{"compound": "YPd3Ge2", "space_group": "P63/mmc", "method": "DFT-r2SCAN", "unit cell volume (12 atoms) [Å³]": 209.3}
{"compound": "K2NaLiTeSe", "space_group": "I212121", "method": "DFT-r2SCAN", "volume of the unit cell [Å³]": 717.3, "number of formula units Z": 4, "volume per atom [Å³]": 29.89}
{"compound": "Y₂Ni₄ZnSi₃", "space_group": "P4̄m2", "method": "DFT-r2SCAN", "volume of the unit cell [Å³]": 149.4, "number of formula units Z": 1}
{"compound": "Ti₃Mo₅", "space_group": "Cmmm", "method": "DFT-r2SCAN", "volume of the conventional unit cell (16 atoms) [Å³]": 250.8}
{"compound": "Cr₅Te₈", "space_group": "P3̄m1", "method": "r2SCAN+rVV10", "unit-cell volume [Å³]": 329.3, "number of atoms in the cell": 13, "volume per atom [Å³]": 25.33}
{"compound": "RbKAuSb", "space_group": "P2₁/m", "method": "DFT-r2SCAN", "cell volume V [Å³]": 286.7, "number of formula units Z": 2}
{"compound": "Nb₂SeS₂", "space_group": "P1", "method": "r2SCAN+rVV10", "cell volume (Z = 2) [Å³]": 191.4}
{"compound": "TaNbCo6", "space_group": "P4/mmm", "method": "DFT (LDA)", "unit cell volume [Å³]": 90.47, "number of atoms in the cell": 8, "volume per atom [Å³]": 11.31}
{"compound": "Fe₃Co₅Pd₂", "space_group": "P3m1", "method": "EAM (force field)", "volume of the conventional unit cell (Z = 1) [Å³]": 121.2, "volume per atom [Å³]": 12.12}
{"compound": "YGe₃", "space_group": "Pm3̄m", "method": "DFT-HSE06", "cell volume V [Å³]": 79.50, "number of atoms in the cell": 4}
{"compound": "cinnabar-type mercury selenide", "method": "PET-OMat-S (machine-learned potential)", "volume of the conventional unit cell [Å³]": 175.9, "number of formula units Z": 3}
{"compound": "AlGeSbO₆", "space_group": "P312", "method": "DFT-HSE06", "cell volume V (Z = 1) [Å³]": 86.04}